## C11H15Cl2NO2 (P21)
r²SCAN+rVV10 results
elastic constant (C11): 23.1 GPa
elastic constant (C12): 7.3 GPa
elastic constant (C13): 8.1 GPa
elastic constant (C22): 14.7 GPa
elastic constant (C23): 12.4 GPa
elastic constant (C33): 24.1 GPa

## ZnY3S2 (Immm)
r2SCAN results
elastic constant (C44): 33.4 GPa
elastic constant (C55): 79.7 GPa
elastic constant (C66): 34.6 GPa